Computed values

| Compound | Symmetry | Method | Remark | Result |
|---|---|---|---|---|
| orthorhombic Fe3Co2 | Fmmm | EAM (force field) | - | unit cell volume (Z = 4) 229.0 Å³ |
| orthorhombic Rb2EuBr4 | Pbam | r2SCAN+rVV10 | - | conventional cell volume 530.7 Å³; number of atoms in the cell 14; volume per atom 37.91 Å³ |
| SrSiAs2 | I-42d | DFT (LDA) | - | unit cell volume (Z = 4) 385.6 Å³ |
| trigonal SnSiGe2 | P3m1 | GFN1-xTB (tight binding) | - | unit cell volume 101.3 Å³; number of formula units Z 1; volume per atom 25.32 Å³ |
| orthorhombic K2Na3InO4 | Pnnm | DFT-r2SCAN | - | cell volume 659.6 Å³; number of formula units Z 4 |
| rhombohedral PtSnI6 | R-3 | r2SCAN+rVV10 | - | unit cell volume (hexagonal axes) 868.6 Å³; number of atoms in the cell 24; volume per atom 36.19 Å³ |
| tetragonal SnCuPF | P4/mmm | DFT-PBE | - | cell volume (Z = 1) 71.48 Å³ |
| orthorhombic TaNbO5 | Immm | AM05 | - | unit cell volume 385.9 Å³; number of formula units Z 4; volume per atom 13.78 Å³ |
| cubic WLi6 | Fm-3m | DFT-r2SCAN | doubtful: a missing or small moment may come from starting with too little spin, or none | unit-cell volume 538.3 Å³; number of atoms in the cell 28; volume per atom 19.23 Å³ |
| WTeO6 | R-3 | r2SCAN+U | - | unit cell volume (hexagonal axes) 291.6 Å³; number of formula units Z 3; volume per atom 12.15 Å³ |
| rock-salt InN | - | DFT-PBE | - | conventional cell volume (Z = 4) 103.7 Å³; volume per atom 12.96 Å³ |
| hexagonal InGaTe2 | P63mc | PBE+D3(BJ) | - | cell volume V 258.8 Å³; number of formula units Z 2; volume per atom 32.35 Å³ |